r2SCAN meta-GGA gives orthorhombic CuTiSc [Cmmm, no. 65] (remark: doubtful; another spin order may be lower) a net magnetic moment of 0.76 μB per formula unit. r2SCAN meta-GGA predicts that orthorhombic TiAgEuO$_{4}$ [Pbcm, no. 57] has a total spin moment of 6.00 μB per formula unit. r²SCANh gives orthorhombic TiBaO$_{3}$ [Cmcm, no. 63] a total spin moment of 0.00 μB/formula unit. r2SCAN meta-GGA predicts that orthorhombic HfY$_{2}$Si [Pnma, no. 62] has a total magnetic moment per formula unit of 0.00 μB. r2SCAN meta-GGA gives EuIr2As2 [No. 139] a total spin moment of 0.00 μB per formula unit. r2SCAN meta-GGA gives tetragonal FrB$_{3}$O$_{5}$ [P4$_{1}$, no. 76] a total spin moment of 0.00 μB/formula unit. r²SCAN+rVV10 gives rhombohedral IrNaSe$_{2}$ [R$\bar{3}$m, no. 166] a net magnetic moment of 0.00 μB/formula unit. r2SCAN meta-GGA predicts that orthorhombic K$_{2}$NbO$_{4}$H [Fdd2, no. 43] has a magnetic moment of 0.00 μB/formula unit. r²SCAN+rVV10 gives Rb2Ba3RhTa3O13 [Cmcm] a total magnetic moment per formula unit of 0.00 μB. r2SCAN meta-GGA predicts that orthorhombic Sn$_{4}$Sc$_{3}$B [P222$_{1}$, no. 17] has a net magnetic moment of 0.00 μB/formula unit. r2SCAN meta-GGA predicts that orthorhombic Cr$_{2}$Si [Immm, no. 71] has a total magnetic moment of 1.73 μB per formula unit. r2SCAN meta-GGA gives monoclinic ZrGa$_{2}$TeO$_{8}$ [P2, no. 3] a total spin moment per formula unit of 0.00 μB.